C13H13ClN2O2 (space group P21) / HSE06 / calculated direct band gap: 4.09 eV / calculated electronic band gap Eg with SOC included: 4.03 eV
CaMnSi (space group P4/nmm) / HSE06 / calculated direct band gap: 0.46 eV